First-principles data

1. TaBO4 [I41/amd]: DFT (r2SCAN) Fröhlich coupling α of the electrons 3.81, Fröhlich coupling α of the holes 2.40, binding of the holes' large polaron 237.7 meV, mass of the holes' large polaron 3.257 mₑ, electronic permittivity behind the polarons 4.78, static permittivity behind the polarons 14.3